Formula, Symmetry, System, Method, VBM depth below vacuum [eV]
Cr5 K1 S8(20-1) surface, "C2/m, #12", "a half-occupied layer of K termination above CrS, from the bulk band edges", DFT (r2SCAN), 4.42